monoclinic Sr₂Pd₂Ag (C2/c) was studied in MACE-MPA-0 (machine-learned potential), where its unit cell volume (Z = 4) equals 506.8 Å³.

cubic Bi₄Si₃S₁₂ (I4̄3d) was studied in r²SCAN+rVV10, where its unit-cell volume (Z = 4) equals 1863 Å³ and its volume per atom equals 24.51 Å³.

orthorhombic Na₂PtO₂ (Immm) was studied in PET-OMAD-S (machine-learned potential), where its cell volume equals 136.3 Å³, its number of formula units Z equals 2 and its volume per atom equals 13.63 Å³.

Within r²SCAN, tetragonal Ca₅Sb₃O (I4/mcm) is found to have a unit-cell volume (Z = 4) of 978.1 Å³ and a volume per atom of 27.17 Å³.

Ag2B (P-3m1) was studied in PET-OMat-S (machine-learned potential), where its cell volume V equals 85.38 Å³ and its number of atoms in the cell equals 6.

Within GGA-PBEsol, CoMg2 (P-3m1) is found to have a unit-cell volume (Z = 1) of 49.60 Å³.

Within DFT-LDA, In2Ga2P3F3 (R3) is found to have a unit cell volume (hexagonal axes) of 592.2 Å³, a number of formula units Z of 3 and a volume per atom of 19.74 Å³.

zincblende beryllium telluride was studied in GFN1-xTB (tight binding), where its unit-cell volume equals 171.4 Å³ and its number of formula units Z equals 4.

Within r²SCAN, hexagonal Nb₆AsSeS₆ (P6̄) is found to have a conventional cell volume (Z = 1) of 285.3 Å³.

tetragonal BaBiI (I4/mmm) was studied in r²SCAN+rVV10, where its unit cell volume equals 461.8 Å³ and its number of formula units Z equals 4.

Mg7Si2Te3 (Imm2) was studied in GGA-PBE, where its unit cell volume (24 atoms) equals 679.9 Å³ and its volume per atom equals 28.33 Å³.

Within GGA-PBEsol, orthorhombic ordered MoGe₀.₅Si₁.₅ (Amm2) is found to have a volume of the conventional unit cell of 164.3 Å³, a number of atoms in the cell of 12 and a volume per atom of 13.69 Å³.

Within r²SCAN, orthorhombic Ca₂RhPtZn (Imm2) is found to have a volume of the conventional unit cell (10 atoms) of 204.6 Å³.

Within GGA-PBEsol, monoclinic niobium pentoxide (Nb₂O₅) (C2/m) is found to have a cell volume V (14 atoms) of 247.5 Å³.

Within DFT-LDA, orthorhombic TiZr₂O₆ (Immm) is found to have a unit cell volume of 181.2 Å³, a number of atoms in the cell of 18 and a volume per atom of 10.06 Å³.

Within PET-OMat-S (machine-learned potential), Ti3Nb2AlRu6 (C2/m) is found to have a unit cell volume (24 atoms) of 359.8 Å³.

SrWO4 (P21/c) was studied in r²SCAN+rVV10, where its conventional cell volume (24 atoms) equals 349.9 Å³.

Within PET-MAD-S 1.6 (machine-learned potential), monoclinic Ag₂SbGaTe₄ (C2) is found to have a unit cell volume (Z = 2) of 546.3 Å³ and a volume per atom of 34.15 Å³.

rhombohedral Sr₃Ga₂O₆ (R3̄) was studied in PBE0, where its unit cell volume (hexagonal axes, 99 atoms) equals 1606 Å³.

tetragonal tungsten digermanide (WGe₂) (I4/mmm) was studied in PET-MAD-S 1.6 (machine-learned potential), where its volume of the conventional unit cell equals 90.12 Å³, its number of formula units Z equals 2 and its volume per atom equals 15.02 Å³.

hexagonal Hf₂ZnN (P6₃/mmc) was studied in GGA-PBEsol, where its unit cell volume equals 122.1 Å³ and its number of formula units Z equals 2.

Within r²SCAN, rhombohedral SiZrCN (R3m) is found to have a volume of the unit cell (hexagonal axes) of 123.0 Å³ and a number of formula units Z of 3.

trigonal Co₃Pd₃C (P31m) was studied in r²SCAN, where its volume of the conventional unit cell (7 atoms) equals 87.36 Å³.

Within PBE+D3(BJ), TaSnS4 (P-3m1) is found to have a volume of the conventional unit cell (6 atoms) of 122.7 Å³.